Formula, Symmetry, Theory, Result
Ti4InBi, Cmmm, DFT (r2SCAN), convex hull distance ΔE_hull 57 meV atom⁻¹; atomization energy per atom 4.08 eV per atom; DOS at the Fermi level 0.78 per eV per atom; Sommerfeld parameter γ from the bare DOS at E_F 10.98 mJ/(mol K²); mass per unit volume 7.52 g/cm^3; ΔH_f (incl. SOC) -0.163 eV per atom
Ti5HfC6, C2/m, DFT (r2SCAN), convex hull distance ΔE_hull 30 meV atom⁻¹; atomization energy per atom 7.26 eV per atom; DOS at the Fermi level 0.13 per eV per atom; Sommerfeld parameter γ from the bare DOS at E_F 3.6 mJ/(mol K²); mass per unit volume 6.42 g/cm^3; ΔH_f (incl. SOC) -0.968 eV per atom
NbAu2Zn, Fm-3m, PBEsol+DMFT, γ_el 6.548 mJ/(mol K²)
VAg2CuTe4, P-42m, DFT (PBEsol), linear CTE α_avg (300 K) 10.14 ppm/°C; Grüneisen coefficient at a temperature of 300 K 0.550; Cp (300 K) 192.00 J/(mol K); entropy at 298.15 K 332.56 J/(mol K)
Al3Ba2Ge, Pmm2, DFT (r2SCAN), convex hull distance ΔE_hull 28 meV atom⁻¹; atomization energy per atom 3.55 eV per atom; DOS at the Fermi level 0.49 per eV per atom; Sommerfeld parameter γ from the bare DOS at E_F 6.96 mJ/(mol K²); mass per unit volume 3.93 g/cm^3
Ca3Pd2Ga9, Immm, DFT (r2SCAN), convex hull distance ΔE_hull 2 meV atom⁻¹; atomization energy per atom 3.46 eV per atom; DOS at the Fermi level 0.27 per eV per atom; Sommerfeld parameter γ from the bare DOS at E_F 9.0 mJ/(mol K²); mass per unit volume 6.19 g/cm^3
AlPtRuMg, F-43m, DFT (r2SCAN), convex hull distance ΔE_hull 75 meV atom⁻¹; atomization energy per atom 5.07 eV per atom; DOS at the Fermi level 0.29 per eV per atom; Sommerfeld parameter γ from the bare DOS at E_F 2.76 mJ/(mol K²); mass per unit volume 10.23 g/cm^3; ΔH_f (incl. SOC) -0.734 eV per atom
GaInTi4N2, P-6m2, DFT (r2SCAN), convex hull distance ΔE_hull 4 meV atom⁻¹; atomization energy per atom 5.46 eV per atom; DOS at the Fermi level 0.45 per eV per atom; Sommerfeld parameter γ from the bare DOS at E_F 8.40 mJ/(mol K²); mass per unit volume 6.17 g/cm^3